First-principles data

Task: estimate the r²SCAN+U result for LiSrLa3FeO8 (Amm2).
Answer: Li-site Vzz 0.08 ×10²¹ V/m², ηQ(Li) 0.36, magnitude of CQ(Li) 0.077 MHz, highest Li NQR frequency 0.039 MHz, Sr-site Vzz -3.44 ×10²¹ V/m² and ηQ(Sr) 0.20